Task: estimate the r²SCAN result for BaSeF6 (space group No. 166).
Answer: conventional cell volume (hexagonal axes, 24 atoms) 371.5 Å³ and volume per atom 15.48 Å³

Q: What does DFT-LDA give for Sb4Te3SeBr4 (space group No. 156)?
A: The volume of the unit cell is 367.2 Å³ and the number of atoms in the cell is 12.

Task: estimate the r²SCANh result for Lu4Li3KSi4O16 (space group No. 1).
Answer: cell volume 341.6 Å³, number of atoms in the cell 28 and volume per atom 12.20 Å³

Task: estimate the GGA-PBE result for ZrTi2N3 (space group No. 10).
Answer: volume of the conventional unit cell (Z = 2) 127.1 Å³